First-principles data

Mo13Sb2 (I4/mmm)
functional: r2SCAN meta-GGA
magnetic moment: 0.00 μB per formula unit

Co3NiCu2 (Pm)
functional: r2SCAN meta-GGA
remark: another spin order may be lower
total magnetic moment per formula unit: 6.29 μB

MgGd3Ni14 (R3m)
functional: PBE+U
remark: another spin order may be lower
magnetic moment per formula unit: 17.75 μB

Heusler ScPt2Al
functional: r2SCAN meta-GGA
total spin moment per formula unit: 0.00 μB

KLi3I4 (Pmn21)
functional: r2SCAN meta-GGA
magnetic moment: 0.00 μB per formula unit

LiCo5O8 (Pmna)
functional: r2SCAN meta-GGA
magnetic moment: 0.00 μB/formula unit

LiNiTc2O8 (P-3m1)
functional: r2SCAN+U
magnetic moment per formula unit: 1.00 μB

Sc8AgTe3 (Pm)
functional: r2SCAN meta-GGA
net moment: 0.13 μB/formula unit

Na3V5O14 (P1)
functional: r2SCAN meta-GGA
net magnetic moment per f.u.: 0.00 μB

CsMnFeO6 (P-31m)
functional: r2SCAN meta-GGA
remark: not the ground state
net moment: 4.00 μB/formula unit

CrHfPt6 (P4/mmm)
functional: LDA (VWN)
remark: another spin order may be lower
total magnetic moment per formula unit: 2.82 μB

CaCdBi2 (P4/nmm)
functional: r2SCAN+rVV10
total spin moment: 0.00 μB/formula unit

LiTiGa6 (P4/mmm)
functional: r2SCAN meta-GGA
total spin moment: 0.00 μB per formula unit

SnFe2I6 (C2/m)
functional: rVV10
remark: another spin order may be lower
net magnetic moment: 8.00 μB per formula unit

MgSb2Te4 (R-3m)
functional: r2SCAN+rVV10
total magnetic moment per formula unit: 0.00 μB

As2CuO4 (P4/ncc)
functional: HISS
remark: not the ground state
total magnetic moment per formula unit: 1.00 μB

Ti6Si2B (P-62m)
functional: DFT (PBE)
magnetic moment: 0.00 μB/formula unit

CaLa2CoO6 (R-3)
functional: DFT (PBEsol)
magnetic moment: 1.0 μB/formula unit

Li2Cu2TeO6 (C2/m)
functional: r2SCAN+U
total spin moment: 0.00 μB per formula unit

Hf3O5(O2) (Immm)
functional: r2SCAN+rVV10
magnetic moment: 0.00 μB/formula unit

Fe2RuCo3Ga6 (C2/m)
functional: DFT (PBEsol)
total moment μ_tot: 0.26 μB per formula unit

Y6Ni2Ga (Immm)
functional: DFT (PBE)
magnetic moment: 0.00 μB/formula unit

Cs3Ce3YS8 (R-3m)
functional: r2SCAN+rVV10
total magnetic moment: 2.00 μB per formula unit

Zn4Ta2O9 (P-3c1)
functional: r2SCANh
magnetic moment per formula unit: 0.00 μB